Computed values

GGA-PBEsol gives Y₂S₂Se (Immm, #71) a theoretical band-gap energy of 1.71 eV.
r²SCAN+D3(BJ)-ATM predicts that HfTiSi₂S₈ (I4̄m2, #119) has a lowest zone-centre optic mode frequency (negative when imaginary) of -55.06 cm-1.
r²SCAN predicts that YFe₃CoB (P6/mmm, #191) has an average volume per atom of 13.2 Å3/atom.
r²SCAN+U gives Mn₂ZrGe₄O₁₂ (P4/nbm, #125) (T = 600 K) a 50% thermal conductivity accumulation frequency at 100 nm grain size of 67 cm-1 and a 90% thermal conductivity accumulation frequency at 100 nm grain size of 309 cm-1.
the study of a defect (r²SCAN, against HSE06's band edges) gives interstitial O in SnTa2O6 (C2/c) a defect formation enthalpy at mid-gap EF under the growth conditions most favourable to the defect of 2.10 eV, a midgap interstitial formation energy E_form relative to the elemental phase of -0.45 eV and a formation energy of the defect on its preferred site (Fermi level at midgap, most favourable chemical potentials) of 2.10 eV.
DD-r²SCANH predicts that Au3VSSe3 (R3m) has a theoretical band-gap energy of 1.32 eV.
r²SCAN predicts that Zn2In2Sn (P4/mbm) has a Zn 3d PDOS at EF (states/eV/Zn atom) of 0.009, an In 5s PDOS at EF (states/eV/In atom) of 0.14, an In 5p PDOS at EF (states/eV/In atom) of 0.41, a Sn 5s PDOS at EF (states/eV/Sn atom) of 0.092 and a Sn 5p PDOS at EF (states/eV/Sn atom) of 0.47.
r²SCAN with HSE06 band edges predicts that a vacant B site in boron subarsenide (B₆As) (Wyck. 18h, x/a = 0.1, y/b = 0.9, z/c = 0.38) (remark: further charges may be stable) has a PL FWHM (300 K, hole capture, initial charge -1) of 0.33 eV.